First-principles data

The point defect Ni_Ga in luzonite-type InGa3P4 (space group P-43m) was studied in r²SCAN with HSE06 band edges, where its transition level ε(0/-) measured from the VBM equals 0.49 eV, its transition level ε(0/-) measured down from the CBM equals 1.55 eV, its transition level ε(-/2-) measured from the VBM equals 1.51 eV and its transition level ε(-/2-) measured down from the CBM equals 0.53 eV.

The point defect V_Ti in Sr4Zr3TiO12 (space group P-1) was studied in r²SCAN with HSE06 band edges, where its transition level ε(4+/3+) measured from the VBM equals 0.22 eV, its transition level ε(4+/3+) measured down from the CBM equals 4.02 eV, its transition level ε(0/4-) measured from the VBM equals 1.57 eV and its transition level ε(0/4-) measured down from the CBM equals 2.66 eV.

Within r²SCAN with HSE06 band edges, the point defect H_i in Pb2SmAl3O8 (space group Pn-3m) (remark: further charges may be stable; The perfect crystal gains by a distortion that a defect or a carrier set off in another calculation, so it is probably unstable at 0 K, and these numbers are for the undistorted form; 4f levels left out) is found to have a transition level ε(+/-) measured from the VBM of 2.89 eV and a transition level ε(+/-) measured down from the CBM of 1.18 eV.

Within r²SCAN with HSE06 band edges, the point defect Be_B in calcite-type InBO3 (remark: further charges may be stable) is found to have a transition level ε(0/-) measured from the VBM of 1.63 eV and a transition level ε(0/-) measured down from the CBM of 3.07 eV.

Within r²SCAN with HSE06 band edges, the point defect Hf_i in Hf3O3N2 (space group Cm) is found to have a transition level ε(4+/3+) measured from the VBM of 2.69 eV, a transition level ε(4+/3+) measured down from the CBM of 1.86 eV, a transition level ε(3+/2+) measured from the VBM of 2.88 eV, a transition level ε(3+/2+) measured down from the CBM of 1.67 eV, a transition level ε(2+/+) measured from the VBM of 3.10 eV and a transition level ε(2+/+) measured down from the CBM of 1.45 eV.

The point defect F_Te in AgCd2AlTe4 (space group I-42m) was studied in HSE06, where its transition level ε(+/-) measured from the VBM equals 1.24 eV and its transition level ε(+/-) measured down from the CBM equals 0.58 eV.

The point defect Sn_Bi in orthorhombic SrBi2Nb2O9 was studied in HSE06, where its transition level ε(+/-) measured from the VBM equals 2.46 eV and its transition level ε(+/-) measured down from the CBM equals 1.17 eV.

The point defect Li_Sr in Sr2CaMoO6 (space group P21/c) was studied in HSE06, where its transition level ε(+/-) measured from the VBM equals 1.24 eV and its transition level ε(+/-) measured down from the CBM equals 2.54 eV.

The point defect Ag_i in Ag2GeS3 (space group Cmc21) was studied in HSE06 (remark: further charges may be stable), where its transition level ε(+/-) measured from the VBM equals 1.53 eV and its transition level ε(+/-) measured down from the CBM equals 0.10 eV.

Pb on Bi's site in Bi3GaS6 (space group Cmc21) (site 8b at 0.19 0.4 0.07) was studied in HSE06, where its transition level ε(3+/+) measured from the VBM equals 0.54 eV, its transition level ε(3+/+) measured down from the CBM equals 1.60 eV, its transition level ε(+/-) measured from the VBM equals 0.99 eV and its transition level ε(+/-) measured down from the CBM equals 1.15 eV.

Within DD-RSH-CAM, the point defect H_i in HgZn3Te4 (space group Pmn21) is found to have a transition level ε(+/-) measured from the VBM of 1.07 eV and a transition level ε(+/-) measured down from the CBM of 0.98 eV.

The point defect Li_Sr in Ba3SrO4 (space group Cmmm) was studied in DD-RSH-CAM (remark: further charges may be stable), where its transition level ε(+/-) measured from the VBM equals 1.41 eV and its transition level ε(+/-) measured down from the CBM equals 3.31 eV.